Computed values

With r²SCAN shifted to the HSE06 gap, we obtain for Pr2Be2SiO7 in P-42_1m, tetragonal a static refractive index n(0) of 1.83, an electronic part of the relative permittivity (ε_el) of 3.33, a n(589 nm) of 1.85, a birefringence Δn at long wavelengths of 0.027, a birefringence Δn at 589 nm of 0.029 and an Abbe no. of 58. With HSE06, we obtain for LaYI2Cl4 in R32, rhombohedral an average volume per atom of 45.7 Å³/atom. Calculations on IrGaSn3 in C2/m, monoclinic with r2SCAN yield an elastic tensor component C46 of -1.3 GPa. Calculations on La2ZnCrO6 in P-1, triclinic with HSE06 yield an electronic part of the relative permittivity (ε_el) of 5.17, a RI of 2.27, a birefringence of 0.116, a sub-bandgap reflectance of 0.152 and an electronic contribution to the polarizability of 16.6 Å³ per formula unit. With r2SCAN, we obtain for Zn4MnSe4S in Imm2, orthorhombic a maximum spin moment within an atomic sphere of 4.19 Bohr magnetons. Calculations on Ti5Nb in Cmmm, orthorhombic with PBEsol yield a softest optical mode frequency at q = 0 (negative if unstable) of -59.73 cm-1. Calculations on Ag2CdSnSe2S2 in Pc, monoclinic with r²SCAN+rVV10 yield a total magnetic moment per atom of 0.00 Bohr magnetons per atom. Calculations on InPu2F8 in Cm, monoclinic with r²SCAN+U yield a net magnetization of 0.60 T and a spin polarisation at the Fermi level of 100 %. Calculations on Ca2HfS4 in Pbam with r2SCAN yield an electron band mass of 0.63 m_0. With r2SCAN, we obtain for LaZn4Ga3 in P4/mmm, tetragonal a color coordinate L* of 80, a CIELAB a* (+ red, − green) of -2, a CIELAB b* (+ yellow, − blue) of -4 and a C*_ab of 4. Calculations on Co(Mg) in anti-bixbyite Mg3N2 (site fraction 1/24) with r²SCAN+rVV10 yield a substitution energy of 2.38 eV. With r2SCAN, we obtain for Ni7Si in Fm-3m, cubic a ΔE for the lowest-energy site swap of two unlike atoms of 0.31 eV.